{"compound": "Pt2Ag6Au", "space_group": "No. 12", "method": "DFT-r2SCAN", "electrons per atom (filled shells, Pt 5d)": 9.3, "band centre from the Fermi level (filled shells, Pt 5d) [eV]": -2.26, "electrons per atom (filled shells, Ag 4d)": 9.9, "band centre from the Fermi level (filled shells, Ag 4d) [eV]": -4.58, "electrons per atom (filled shells, Au 5d)": 9.7, "band centre from the Fermi level (filled shells, Au 5d) [eV]": -4.30}
{"compound": "Na2Ba5Br12", "space_group": "No. 12", "method": "r²SCAN+rVV10", "electrons per atom (filled shells, Ba 5p)": 6.0, "band centre from the valence band top (filled shells, Ba 5p) [eV]": -11.57, "electrons per atom (filled shells, Br 4p)": 5.8, "band centre from the valence band top (filled shells, Br 4p) [eV]": -1.40}
{"compound": "La2NiSn3", "space_group": "No. 8", "method": "DFT-r2SCAN", "electrons per atom (filled shells, Sn 5s)": 1.4, "band centre from the Fermi level (filled shells, Sn 5s) [eV]": -7.47, "electrons per atom (filled shells, Sn 5p)": 2.7, "band centre from the Fermi level (filled shells, Sn 5p) [eV]": -2.55}
{"compound": "Rb3Y3SnSe8", "space_group": "No. 166", "method": "r²SCAN+rVV10", "electrons per atom (filled shells, Rb 4p)": 6.0, "band centre from the valence band top (filled shells, Rb 4p) [eV]": -10.48, "electrons per atom (filled shells, Y 4d)": 1.7, "electrons per atom (filled shells, Sn 5s)": 1.3, "band centre from the valence band top (filled shells, Sn 5s) [eV]": -7.08, "electrons per atom (filled shells, Sn 5p)": 2.0}
{"compound": "Y3Cu3Al8", "space_group": "No. 71", "method": "DFT-r2SCAN", "electrons per atom (filled shells, Y 4d)": 2.3, "band centre from the Fermi level (filled shells, Y 4d) [eV]": -2.16, "electrons per atom (filled shells, Cu 3d)": 9.7, "band centre from the Fermi level (filled shells, Cu 3d) [eV]": -3.67, "electrons per atom (filled shells, Al 3p)": 2.3, "band centre from the Fermi level (filled shells, Al 3p) [eV]": -3.18}
{"compound": "Bi12NbO20", "space_group": "No. 197", "method": "DFT-r2SCAN", "electrons per atom (filled shells, Bi 6s)": 1.7, "band centre from the Fermi level (filled shells, Bi 6s) [eV]": -11.21, "electrons per atom (filled shells, Bi 6p)": 1.4, "band centre from the Fermi level (filled shells, Bi 6p) [eV]": -6.24, "electrons per atom (filled shells, Nb 4d)": 2.7, "band centre from the Fermi level (filled shells, Nb 4d) [eV]": -6.58}
{"compound": "ordered Ta0.5Nb2.5Mo2", "space_group": "No. 123", "method": "DFT-r2SCAN", "electrons per atom (filled shells, Ta 5d)": 3.9, "band centre from the Fermi level (filled shells, Ta 5d) [eV]": -1.72, "electrons per atom (filled shells, Nb 4d)": 4.2, "band centre from the Fermi level (filled shells, Nb 4d) [eV]": -2.00, "electrons per atom (filled shells, Mo 4d)": 5.3, "band centre from the Fermi level (filled shells, Mo 4d) [eV]": -1.95}
{"compound": "Ba3RhZn3", "space_group": "No. 12", "method": "DFT-r2SCAN", "electrons per atom (filled shells, Ba 5p)": 6.0, "band centre from the Fermi level (filled shells, Ba 5p) [eV]": -14.12, "electrons per atom (filled shells, Rh 4d)": 9.0, "band centre from the Fermi level (filled shells, Rh 4d) [eV]": -1.84, "electrons per atom (filled shells, Zn 3d)": 10, "band centre from the Fermi level (filled shells, Zn 3d) [eV]": -7.26}
{"compound": "C8H12Cu2O8P2", "space_group": "No. 14", "method": "r²SCAN+rVV10", "electrons per atom (filled shells, P 3p)": 1.3, "band centre from the valence band top (filled shells, P 3p) [eV]": -6.00, "electrons per atom (filled shells, O 2p)": 5.1, "band centre from the valence band top (filled shells, O 2p) [eV]": -4.17}
{"compound": "HfSeS", "space_group": "No. 12", "method": "r²SCAN+rVV10", "electrons per atom (filled shells, Hf 5d)": 2.6, "electrons per atom (filled shells, Se 4p)": 4.5, "band centre from the valence band top (filled shells, Se 4p) [eV]": -2.43, "electrons per atom (filled shells, S 3p)": 4.6, "band centre from the valence band top (filled shells, S 3p) [eV]": -2.87}
{"compound": "Cs2ReO2S2", "space_group": "No. 15", "method": "r²SCAN+rVV10", "electrons per atom (filled shells, Cs 5p)": 6.0, "band centre from the valence band top (filled shells, Cs 5p) [eV]": -8.98, "electrons per atom (filled shells, Re 5d)": 4.5, "band centre from the valence band top (filled shells, Re 5d) [eV]": -5.61, "electrons per atom (filled shells, O 2p)": 4.8, "band centre from the valence band top (filled shells, O 2p) [eV]": -5.27}
{"compound": "UIrSi3", "space_group": "No. 107", "method": "DFT-r2SCAN", "electrons per atom (filled shells, Si 3p)": 2.6, "band centre from the Fermi level (filled shells, Si 3p) [eV]": -4.40}
{"compound": "MnGaAm3S7", "space_group": "P63", "method": "DFT-r2SCAN", "electrons per atom (filled shells, Am 5f)": 6.4, "band centre from the Fermi level (filled shells, Am 5f) [eV]": -0.84, "electrons per atom (filled shells, S 3p)": 4.6, "band centre from the Fermi level (filled shells, S 3p) [eV]": -2.90}
{"compound": "Rb4AuOI", "space_group": "No. 63", "method": "r²SCAN+rVV10", "electrons per atom (filled shells, I 5p)": 5.7, "band centre from the valence band top (filled shells, I 5p) [eV]": -3.73}
{"compound": "Ta3Nb4Mn", "space_group": "No. 123", "method": "DFT-r2SCAN", "electrons per atom (filled shells, Ta 5d)": 4.0, "band centre from the Fermi level (filled shells, Ta 5d) [eV]": -1.70, "electrons per atom (filled shells, Nb 4d)": 4.3, "band centre from the Fermi level (filled shells, Nb 4d) [eV]": -1.84, "electrons per atom (filled shells, Mn 3d)": 5.7, "band centre from the Fermi level (filled shells, Mn 3d) [eV]": -2.21}
{"compound": "C4H3BrClN3", "space_group": "No. 14", "method": "r²SCAN+rVV10", "electrons per atom (filled shells, C 2p)": 2.4, "band centre from the valence band top (filled shells, C 2p) [eV]": -5.98, "electrons per atom (filled shells, H 1s)": 0.6, "band centre from the valence band top (filled shells, H 1s) [eV]": -7.31, "electrons per atom (filled shells, N 2p)": 3.8, "band centre from the valence band top (filled shells, N 2p) [eV]": -4.70}
{"compound": "BaRhPdSn2", "space_group": "No. 129", "method": "DFT-r2SCAN", "electrons per atom (filled shells, Sn 5s)": 1.5, "band centre from the Fermi level (filled shells, Sn 5s) [eV]": -7.42, "electrons per atom (filled shells, Sn 5p)": 2.9, "band centre from the Fermi level (filled shells, Sn 5p) [eV]": -2.75}
{"compound": "CeCuCd", "space_group": "No. 189", "method": "DFT-r2SCAN", "electrons per atom (filled shells, Cd 4d)": 9.9, "band centre from the Fermi level (filled shells, Cd 4d) [eV]": -8.95}
{"compound": "Fe4RhPd4", "space_group": "No. 139", "method": "DFT-r2SCAN", "electrons per atom (filled shells, Fe 3d)": 6.5, "band centre from the Fermi level (filled shells, Fe 3d) [eV]": -3.58, "electrons per atom (filled shells, Rh 4d)": 8.4, "band centre from the Fermi level (filled shells, Rh 4d) [eV]": -2.53, "electrons per atom (filled shells, Pd 4d)": 9.3, "band centre from the Fermi level (filled shells, Pd 4d) [eV]": -3.43}
{"compound": "Cs4U3Mo3O20", "space_group": "P1", "method": "DFT-r2SCAN", "electrons per atom (filled shells, Cs 5p)": 5.9, "band centre from the valence band top (filled shells, Cs 5p) [eV]": -6.28, "electrons per atom (filled shells, U 6d)": 1.7, "band centre from the valence band top (filled shells, U 6d) [eV]": -3.28, "electrons per atom (filled shells, U 5f)": 2.6, "band centre from the valence band top (filled shells, U 5f) [eV]": -1.76}
{"compound": "Tl3PaPu2Se6", "space_group": "No. 12", "method": "r²SCAN+rVV10", "electrons per atom (filled shells, Pu 6d)": 1.8, "electrons per atom (filled shells, Pu 5f)": 5.5, "band centre from the Fermi level (filled shells, Pu 5f) [eV]": -0.89, "electrons per atom (filled shells, Se 4p)": 4.4, "band centre from the Fermi level (filled shells, Se 4p) [eV]": -3.62}
{"compound": "CrFeIr6", "space_group": "No. 187", "method": "DFT-r2SCAN", "electrons per atom (filled shells, Cr 3d)": 5.0, "band centre from the Fermi level (filled shells, Cr 3d) [eV]": -2.57, "electrons per atom (filled shells, Fe 3d)": 6.5, "band centre from the Fermi level (filled shells, Fe 3d) [eV]": -3.59, "electrons per atom (filled shells, Ir 5d)": 7.9, "band centre from the Fermi level (filled shells, Ir 5d) [eV]": -3.86}
{"compound": "Hf2CrNi9", "space_group": "No. 123", "method": "DFT-r2SCAN", "electrons per atom (filled shells, Hf 5d)": 3.3, "band centre from the Fermi level (filled shells, Hf 5d) [eV]": -3.41, "electrons per atom (filled shells, Cr 3d)": 5.0, "band centre from the Fermi level (filled shells, Cr 3d) [eV]": -2.38, "electrons per atom (filled shells, Ni 3d)": 8.9, "band centre from the Fermi level (filled shells, Ni 3d) [eV]": -2.15}
{"compound": "PbCu2(SeO3)2Br2", "space_group": "No. 63", "method": "r²SCAN+U", "electrons per atom (filled shells, Se 4p)": 2.1, "band centre from the valence band top (filled shells, Se 4p) [eV]": -5.51, "electrons per atom (filled shells, Br 4p)": 5.5, "band centre from the valence band top (filled shells, Br 4p) [eV]": -1.09, "electrons per atom (filled shells, O 2p)": 4.9, "band centre from the valence band top (filled shells, O 2p) [eV]": -3.62}
{"compound": "RbLa2C6O6N6Cl", "space_group": "No. 176", "method": "DFT-r2SCAN", "electrons per atom (filled shells, Cl 3p)": 5.5, "band centre from the valence band top (filled shells, Cl 3p) [eV]": -0.84}
{"compound": "Sc2RuAl", "space_group": "No. 225", "method": "DFT-r2SCAN", "electrons per atom (filled shells, Sc 3d)": 1.9, "band centre from the Fermi level (filled shells, Sc 3d) [eV]": -1.91, "electrons per atom (filled shells, Ru 4d)": 7.4, "band centre from the Fermi level (filled shells, Ru 4d) [eV]": -2.07, "electrons per atom (filled shells, Al 3p)": 2.6, "band centre from the Fermi level (filled shells, Al 3p) [eV]": -2.32}
{"compound": "BaMg2Ga3", "space_group": "No. 63", "method": "DFT-r2SCAN", "electrons per atom (filled shells, Ba 5p)": 6.0, "band centre from the Fermi level (filled shells, Ba 5p) [eV]": -13.74, "electrons per atom (filled shells, Ga 4s)": 1.4, "band centre from the Fermi level (filled shells, Ga 4s) [eV]": -6.11, "electrons per atom (filled shells, Ga 4p)": 2.9, "band centre from the Fermi level (filled shells, Ga 4p) [eV]": -2.39}
{"compound": "YPdBi", "space_group": "No. 186", "method": "DFT-r2SCAN", "electrons per atom (filled shells, Bi 6p)": 3.7, "band centre from the Fermi level (filled shells, Bi 6p) [eV]": -3.62}
{"compound": "MgPd2Sn", "space_group": "P4/mmm", "method": "DFT-r2SCAN", "electrons per atom (filled shells, Pd 4d)": 9.5, "band centre from the Fermi level (filled shells, Pd 4d) [eV]": -3.43, "electrons per atom (filled shells, Sn 5s)": 1.4, "band centre from the Fermi level (filled shells, Sn 5s) [eV]": -8.30, "electrons per atom (filled shells, Sn 5p)": 3.0, "band centre from the Fermi level (filled shells, Sn 5p) [eV]": -3.87}
{"compound": "HfTiZn", "space_group": "P4/mmm", "method": "DFT-r2SCAN", "electrons per atom (filled shells, Hf 5d)": 3.3, "band centre from the Fermi level (filled shells, Hf 5d) [eV]": -1.77, "electrons per atom (filled shells, Ti 3d)": 3.0, "band centre from the Fermi level (filled shells, Ti 3d) [eV]": -1.35, "electrons per atom (filled shells, Zn 3d)": 9.9, "band centre from the Fermi level (filled shells, Zn 3d) [eV]": -7.34}
{"compound": "half-Heusler TaIrGe", "method": "DFT-r2SCAN", "electrons per atom (filled shells, Ge 4p)": 3.1, "band centre from the valence band top (filled shells, Ge 4p) [eV]": -3.21}
{"compound": "Y2Ga3Si2", "space_group": "No. 12", "method": "DFT-r2SCAN", "electrons per atom (filled shells, Si 3p)": 2.8, "band centre from the Fermi level (filled shells, Si 3p) [eV]": -3.62}